Simulation summary

[r²SCAN+rVV10] Bi1.278In0.722Se3 [R-3m], statistically disordered mixed crystal: mean nearest-neighbour Bi–Se distance = 2.96 Å, mean nearest-neighbour In–Se distance = 2.82 Å
[GGA-PBEsol] Sr2GeTe5 [Cm]: average distance between Sr and its 10 nearest neighbours = 3.623 Å